Computed values

Task: estimate the r²SCAN result for Rh3Sr2As2 (#12).
Answer: energy above hull (E_hull) 123 meV per atom, E_coh 4.40 eV/atom, electronic density of states at the Fermi level N(E_F) 0.47 per eV per atom, bare linear specific-heat coefficient γ_b 7.77 mJ/(mol K²) and ρ 7.22 g/cm3

Q: What does r²SCAN give for cubic K2SiH6 (Fm-3m) (remark: doubtful)?
A: The mean linear expansion coefficient α at 300 K is 36.97 10⁻⁶/K, the average Grüneisen parameter at 300 K is 1.600, the C_p at 300 K is 108.54 J/(mol K) and the 298.15 K entropy is 124.47 J/(mol K).

Q: What does r2SCAN+rVV10 give for Bi2InLa (#123)?
A: The energy above hull (E_hull) is 30 meV per atom, the E_coh is 3.63 eV/atom, the electronic density of states at the Fermi level N(E_F) is 0.53 per eV per atom, the bare linear specific-heat coefficient γ_b is 5.00 mJ/(mol K²), the ρ is 9.43 g/cm3 and the formation energy per atom including spin-orbit coupling is -0.650 eV/atom.

Task: estimate the PBEsol+DMFT result for Au4Ti (#87).
Answer: electronic heat capacity coefficient 7.715 mJ/(mol K²)